We ran r2SCAN+U on CoPtF6 (space group P-31c) (600 K) and found that its frequency below which heat is carried in 100 nm grains (50%) is 62 cm-1 and its frequency below which heat is carried in 100 nm grains (90%) is 173 cm-1.
We ran r2SCAN with HSE06 band edges on a substitutional vanadium impurity at the Zn site in ZnSc2S4 (space group Fd-3m) (remark: further charges may be stable) and found that its emission width at 300 K (electron capture at charge +2) is 0.37 eV.
We ran HSE06 on Au3AsTe4 (space group I-42m) (on the lattice of Cu3AsTe4) and found that its calculated band gap is 0.00 eV.
When monoclinic Dy2O3 is calculated with r2SCAN with HSE06 band edges (remark: only lower bounds), the p type limit above valence band is 0.99 eV and the n type limit below conduction band is -0.31 eV.
When Sc2Pt3Al (space group R-3m) is calculated with r2SCAN, the nearest neighbours (Pt–Al) is 2.54 Å and the nearest neighbours (Sc–Pt) is 2.92 Å.
We ran r2SCAN on Sb substituting for Si in Gd2Si2O7 (space group C2/m) (1 in 6) and found that its calculated gap between filled and empty levels is 1.121 eV.
We ran r2SCAN on Gd(OH)2Cl (space group P21/m) and found that its calculated band gap is 4.65 eV.
We ran r2SCAN+U on RbNi4(PO4)3 (space group Pnnm) and found that its energy above hull is 4 meV/atom and its density is 4.19 g/cm³.
We ran PBEsol on the (001) surface of MnGaSn (space group I4/mmm) (12.2 Å film) and found that its mean distance to the nearest neighbour is 2.639 Å, its distance between the film's outermost nuclei is 10.49 Å and its shortest distance between two atoms is 2.523 Å.
When GeSb3 (space group R-3m) is calculated with r2SCAN+SOC, the density of states within about 0.4 eV of the Fermi level is 0.332 states/eV per atom.
When monoclinic Cu2SnS3(010) on top of cubic AlAs(100) is calculated with r2SCAN+rVV10, the work of separation is 1.56 J/m², the shortest distance across is 2.25 Å and the interface dipole is -0.388 eV.
When amorphous La54Y24Al22 oxide is calculated with r2SCAN+rVV10 (remark: a learned potential made the glass), the Cahill-Pohl minimum thermal conductivity at 300 K is 0.81 W/(m K), the Cahill-Pohl minimum thermal conductivity at high temperature is 0.90 W/(m K), the longitudinal speed of sound is 4.96 km/s and the transverse speed of sound is 2.49 km/s.
When FeSi3 on amorphous Al2O3 is calculated with r2SCAN (remark: a learned potential made the glass; this method failed a lab check: effective work function on HfO₂), the effective work function is 4.41 eV.
When Sr2(SeO4)F2 (space group C2/c) (300 K) is calculated with r2SCAN, the lattice thermal conductivity within one 100 nm grain (a) is 1.6 W/(m K), the lattice thermal conductivity within one 100 nm grain (b) is 1.8 W/(m K) and the lattice thermal conductivity within one 100 nm grain (c) is 2.0 W/(m K).
When Li on Zn's site in Mg2ZnN2 (space group I4/mmm) is calculated with r2SCAN with HSE06 band edges, the unpaired electrons (charge +2) is 1, the unpaired electrons (charge +1) is 0.00 and the unpaired electrons (charge -1) is 0.00.
We ran r2SCAN+rVV10 on Rb3Ta2AsS11 (space group Cc) and found that its hole mass (along [10−1]) is 2.8 m_e and its hole mass (at 23° from [101]) is 21 m_e.
We ran r2SCAN+rVV10 on BaEuI2F2 (space group P4mm) and found that its distance to the next valence band of its spin is 0.00 eV.
We ran HSE06+D3 on PbSiAs2 (space group I-42d) and found that its calculated least direct gap is 0.47 eV and its density is 6.85 g/cm³.
When PbV6O11 (space group Cc) is calculated with r2SCAN+U, the effective density of valence states at 300 K is 6.6e+20 per cm³, the distance to the next valence band of its spin is 0.00 eV and the distance to the valence top of the other spin is 0.07 eV.
When BiCu(PO4)2 (space group P21/m) is calculated with r2SCAN, the sizes of spin moments (with spin-orbit coupling, Cu) is 0.70 μB.
We ran r2SCAN on Ca8IrPt2 (space group Cm) and found that its electrons per atom (filled shells, Ir 5d) is 8.9, its band centre from the Fermi level (filled shells, Ir 5d) is -1.92 eV, its electrons per atom (filled shells, Pt 5d) is 9.5 and its band centre from the Fermi level (filled shells, Pt 5d) is -2.98 eV.
We ran r2SCAN on the 193Ir Mössbauer spectrum of Y4IrGe3 (space group Pmm2) and found that its isomer shift against Ir metal (Ir) is 1.52 mm/s.
We ran r2SCAN+rVV10 on the (0001) surface plane of BaGeTeO6 (space group P-6c2) and found that its surface ionization energy is 4.19 eV.
When LaCoSb (space group Cmcm) is calculated with r2SCAN + SOC, the magnetic anisotropy constant is 0.68 MJ/m³ and the magnetic anisotropy energy is 0.31 meV per magnetic atom.
When the (010) surface plane of MgBe2Se3 (space group Cc) (terminated by MgBeSe over Se) is calculated with r2SCAN, the surface energy is 0.52 J/m2.
When O vacancy in SrHg2O2Cl2 (space group P21/c) (site 4e at 0.15 0.68 0.73) is calculated with r2SCAN with HSE06 band edges (remark: further charges may be stable), the zero phonon line (hole capture at charge +1) is 1.79 eV and the relaxation energy (hole capture at charge +1) is 1.63 eV.
When MnTaMoO6 (space group P42nm) is calculated with HSE06, the sizes of the largest moments within atomic spheres (Mn) is 4.11 μB and the sizes of the largest moments within atomic spheres (Mo) is 0.55 μB.
When SrF3 (space group Cmcm) is calculated with r2SCAN shifted to the HSE06 gap, the refractive index at 589 nm (along a) is 1.47, the refractive index at 589 nm (along b) is 2.38 and the refractive index at 589 nm (along c) is 1.87.
When TiV2Ir (space group P42/mmc) is calculated with r2SCAN, the electrons per atom (filled shells, Ti 3d) is 3.0, the band centre from the Fermi level (filled shells, Ti 3d) is -1.88 eV, the electrons per atom (filled shells, V 3d) is 3.9, the band centre from the Fermi level (filled shells, V 3d) is -1.70 eV, the electrons per atom (filled shells, Ir 5d) is 7.9 and the band centre from the Fermi level (filled shells, Ir 5d) is -3.69 eV.
We ran r2SCAN on LuCoC (space group P42/mmc) and found that its calculated band gap is 0.00 eV.
When Ta3MnGa2C2 (space group P3m1) is calculated with r2SCAN, the formation energy is -0.45 eV/atom.
We ran r2SCAN+rVV10 and r2SCAN on ScInS3 (space group Cmc21) and found that its strongest Raman line is 307 cm-1, its strongest Raman line percent of area is 22, its strongest Raman line efficiency is 830 ×10⁻⁹ per cm per sr, its total Raman efficiency is 3800 ×10⁻⁹ per cm per sr and its mean electronic permittivity is 6.19.